Calculated properties

rhombohedral Hf₆O in #148 | DFT-r2SCAN | vibrational contribution to the free energy at 50 K 29 meV/atom | vibrational contribution to the free energy at 100 K 25 meV/atom | vibrational contribution to the free energy at 200 K 3 meV/atom | vibrational contribution to the free energy at 298 K -29 meV/atom | vibrational contribution to the free energy at 600 K -171 meV/atom | vibrational contribution to the free energy at 1000 K -418 meV/atom
SrAl2Te4 in P4/nbm | r2SCAN+rVV10 | vibrational contribution to the free energy at 50 K 26 meV/atom | vibrational contribution to the free energy at 100 K 20 meV/atom | vibrational contribution to the free energy at 200 K -5 meV/atom | vibrational contribution to the free energy at 298 K -42 meV/atom | vibrational contribution to the free energy at 600 K -196 meV/atom | vibrational contribution to the free energy at 1000 K -460 meV/atom
rhombohedral InSiTe in #166 | r2SCAN+rVV10 | vibrational contribution to the free energy at 50 K 31 meV/atom | vibrational contribution to the free energy at 100 K 25 meV/atom | vibrational contribution to the free energy at 200 K 2 meV/atom | vibrational contribution to the free energy at 298 K -31 meV/atom | vibrational contribution to the free energy at 600 K -176 meV/atom | vibrational contribution to the free energy at 1000 K -428 meV/atom
orthorhombic beryllium aluminate (BeAl₂O₄) in #62 | DFT-r2SCAN | vibrational contribution to the free energy at 50 K 100 meV/atom | vibrational contribution to the free energy at 100 K 100 meV/atom | vibrational contribution to the free energy at 200 K 98 meV/atom | vibrational contribution to the free energy at 298 K 91 meV/atom | vibrational contribution to the free energy at 600 K 40 meV/atom | vibrational contribution to the free energy at 1000 K -78 meV/atom
orthorhombic Ba₂Bi₂O₇ in #74 | DFT-r2SCAN | vibrational contribution to the free energy at 50 K 51 meV/atom | vibrational contribution to the free energy at 100 K 48 meV/atom | vibrational contribution to the free energy at 200 K 34 meV/atom | vibrational contribution to the free energy at 298 K 11 meV/atom | vibrational contribution to the free energy at 600 K -97 meV/atom | vibrational contribution to the free energy at 1000 K -299 meV/atom
BaSc2F8 in C2/m | DFT-r2SCAN | vibrational contribution to the free energy at 50 K 51 meV/atom | vibrational contribution to the free energy at 100 K 50 meV/atom | vibrational contribution to the free energy at 200 K 39 meV/atom | vibrational contribution to the free energy at 298 K 20 meV/atom | vibrational contribution to the free energy at 600 K -79 meV/atom | vibrational contribution to the free energy at 1000 K -267 meV/atom
chalcopyrite copper aluminum disulfide in #122 | DFT-r2SCAN | vibrational contribution to the free energy at 50 K 47 meV/atom | vibrational contribution to the free energy at 100 K 44 meV/atom | vibrational contribution to the free energy at 200 K 30 meV/atom | vibrational contribution to the free energy at 298 K 7 meV/atom | vibrational contribution to the free energy at 600 K -104 meV/atom | vibrational contribution to the free energy at 1000 K -308 meV/atom
chalcopyrite Ga₀.₅Al₀.₅As | DFT-r2SCAN | vibrational contribution to the free energy at 50 K 39 meV/atom | vibrational contribution to the free energy at 100 K 36 meV/atom | vibrational contribution to the free energy at 200 K 20 meV/atom | vibrational contribution to the free energy at 298 K -6 meV/atom | vibrational contribution to the free energy at 600 K -126 meV/atom | vibrational contribution to the free energy at 1000 K -345 meV/atom
T′-phase neodymium cuprate | DFT-r2SCAN | vibrational contribution to the free energy at 50 K 54 meV/atom | vibrational contribution to the free energy at 100 K 52 meV/atom | vibrational contribution to the free energy at 200 K 40 meV/atom | vibrational contribution to the free energy at 298 K 21 meV/atom | vibrational contribution to the free energy at 600 K -78 meV/atom | vibrational contribution to the free energy at 1000 K -266 meV/atom
monoclinic C₅H₉NO₂PbS in #4 | r2SCAN+rVV10 | vibrational contribution to the free energy at 50 K 208 meV/atom | vibrational contribution to the free energy at 100 K 206 meV/atom | vibrational contribution to the free energy at 200 K 200 meV/atom | vibrational contribution to the free energy at 298 K 190 meV/atom | vibrational contribution to the free energy at 600 K 138 meV/atom | vibrational contribution to the free energy at 1000 K 32 meV/atom
orthorhombic aluminum niobate (AlNbO₄) in #60 | DFT-r2SCAN | vibrational contribution to the free energy at 50 K 80 meV/atom | vibrational contribution to the free energy at 100 K 79 meV/atom | vibrational contribution to the free energy at 200 K 74 meV/atom | vibrational contribution to the free energy at 298 K 63 meV/atom | vibrational contribution to the free energy at 600 K -5 meV/atom | vibrational contribution to the free energy at 1000 K -149 meV/atom
rhombohedral cesium hexafluorobromate (CsBrF₆) in #148 | DFT-r2SCAN | vibrational contribution to the free energy at 50 K 39 meV/atom | vibrational contribution to the free energy at 100 K 34 meV/atom | vibrational contribution to the free energy at 200 K 12 meV/atom | vibrational contribution to the free energy at 298 K -19 meV/atom | vibrational contribution to the free energy at 600 K -156 meV/atom | vibrational contribution to the free energy at 1000 K -395 meV/atom
rhombohedral BiCO₃ in #166 | r2SCAN+rVV10 | vibrational contribution to the free energy at 50 K 94 meV/atom | vibrational contribution to the free energy at 100 K 91 meV/atom | vibrational contribution to the free energy at 200 K 77 meV/atom | vibrational contribution to the free energy at 298 K 57 meV/atom | vibrational contribution to the free energy at 600 K -38 meV/atom | vibrational contribution to the free energy at 1000 K -213 meV/atom
NiCrV4O12 in P1 | r2SCAN+U | vibrational contribution to the free energy at 50 K 74 meV/atom | vibrational contribution to the free energy at 100 K 72 meV/atom | vibrational contribution to the free energy at 200 K 63 meV/atom | vibrational contribution to the free energy at 298 K 46 meV/atom | vibrational contribution to the free energy at 600 K -38 meV/atom | vibrational contribution to the free energy at 1000 K -204 meV/atom
Cs3Mo2Cl9 in P63/mmc | r2SCAN+U+rVV10 | vibrational contribution to the free energy at 50 K 26 meV/atom | vibrational contribution to the free energy at 100 K 20 meV/atom | vibrational contribution to the free energy at 200 K -5 meV/atom | vibrational contribution to the free energy at 298 K -41 meV/atom | vibrational contribution to the free energy at 600 K -194 meV/atom | vibrational contribution to the free energy at 1000 K -457 meV/atom
trigonal Zr₆N in #162 | DFT-r2SCAN | vibrational contribution to the free energy at 50 K 36 meV/atom | vibrational contribution to the free energy at 100 K 33 meV/atom | vibrational contribution to the free energy at 200 K 15 meV/atom | vibrational contribution to the free energy at 298 K -12 meV/atom | vibrational contribution to the free energy at 600 K -139 meV/atom | vibrational contribution to the free energy at 1000 K -366 meV/atom
spinel sodium tungstate | DFT-r2SCAN | vibrational contribution to the free energy at 50 K 64 meV/atom | vibrational contribution to the free energy at 100 K 62 meV/atom | vibrational contribution to the free energy at 200 K 50 meV/atom | vibrational contribution to the free energy at 298 K 31 meV/atom | vibrational contribution to the free energy at 600 K -66 meV/atom | vibrational contribution to the free energy at 1000 K -249 meV/atom
rhombohedral Pa₆NpN₁₂ in #148 | DFT-r2SCAN | vibrational contribution to the free energy at 50 K 60 meV/atom | vibrational contribution to the free energy at 100 K 59 meV/atom | vibrational contribution to the free energy at 200 K 48 meV/atom | vibrational contribution to the free energy at 298 K 30 meV/atom | vibrational contribution to the free energy at 600 K -62 meV/atom | vibrational contribution to the free energy at 1000 K -241 meV/atom
rhombohedral KAl₃(SO₄)₂(OH)₆ in #166 | DFT-r2SCAN | vibrational contribution to the free energy at 50 K 146 meV/atom | vibrational contribution to the free energy at 100 K 145 meV/atom | vibrational contribution to the free energy at 200 K 140 meV/atom | vibrational contribution to the free energy at 298 K 131 meV/atom | vibrational contribution to the free energy at 600 K 74 meV/atom | vibrational contribution to the free energy at 1000 K -48 meV/atom
tetragonal ErBi₂O₄Br in #123 | DFT-r2SCAN | vibrational contribution to the free energy at 50 K 47 meV/atom | vibrational contribution to the free energy at 100 K 43 meV/atom | vibrational contribution to the free energy at 200 K 27 meV/atom | vibrational contribution to the free energy at 298 K 2 meV/atom | vibrational contribution to the free energy at 600 K -115 meV/atom | vibrational contribution to the free energy at 1000 K -327 meV/atom
monoclinic C₈H₁₀N₄O₂ in #14 | r2SCAN+rVV10 | vibrational contribution to the free energy at 50 K 215 meV/atom | vibrational contribution to the free energy at 100 K 214 meV/atom | vibrational contribution to the free energy at 200 K 210 meV/atom | vibrational contribution to the free energy at 298 K 202 meV/atom | vibrational contribution to the free energy at 600 K 160 meV/atom | vibrational contribution to the free energy at 1000 K 67 meV/atom
rhombohedral Ac₂SiI₂ in #166 | r2SCAN+rVV10 | vibrational contribution to the free energy at 50 K 17 meV/atom | vibrational contribution to the free energy at 100 K 9 meV/atom | vibrational contribution to the free energy at 200 K -23 meV/atom | vibrational contribution to the free energy at 298 K -66 meV/atom | vibrational contribution to the free energy at 600 K -242 meV/atom | vibrational contribution to the free energy at 1000 K -537 meV/atom
hexagonal tantalum nitride (TaN) in #189 | DFT-r2SCAN | vibrational contribution to the free energy at 50 K 74 meV/atom | vibrational contribution to the free energy at 100 K 73 meV/atom | vibrational contribution to the free energy at 200 K 65 meV/atom | vibrational contribution to the free energy at 298 K 49 meV/atom | vibrational contribution to the free energy at 600 K -31 meV/atom | vibrational contribution to the free energy at 1000 K -192 meV/atom
orthorhombic Ag₂PdO₂ in #71 | DFT-r2SCAN | vibrational contribution to the free energy at 50 K 41 meV/atom | vibrational contribution to the free energy at 100 K 36 meV/atom | vibrational contribution to the free energy at 200 K 17 meV/atom | vibrational contribution to the free energy at 298 K -12 meV/atom | vibrational contribution to the free energy at 600 K -141 meV/atom | vibrational contribution to the free energy at 1000 K -371 meV/atom